compound	symmetry	system	method	result
magnesium zinc sulfide MgZnS2	No. 115	O interstitial defect (O_i)	r2SCAN, against HSE06's band edges	defect's donor level, below the conduction-band bottom 3.24 eV; defect's acceptor level, above the valence-band top 2.50 eV; defect's deepest level, from the nearer band edge 1.31 eV
cadmium zinc telluride Cd3ZnTe4	No. 121	H interstitial defect (H_i)	r2SCAN, against HSE06's band edges	defect's donor level, below the conduction-band bottom 0.52 eV; defect's deepest level, from the nearer band edge 0.52 eV; defect's acceptor level, above the valence-band top 1.12 eV; formation energy of interstitial H⁺ at the valence-band top 1.01 eV
PaSbO5	No. 15	H interstitial defect (H_i)	r2SCAN, against HSE06's band edges	defect's donor level, below the conduction-band bottom 0.85 eV; defect's deepest level, from the nearer band edge 0.85 eV; formation energy of interstitial H⁺ at the valence-band top -2.07 eV
tetragonal BaTiO3	-	Mn substituting for Ti (Mn_Ti)	r2SCAN, against HSE06's band edges	defect's donor level, below the conduction-band bottom 2.73 eV; defect's deepest level, from the nearer band edge 1.12 eV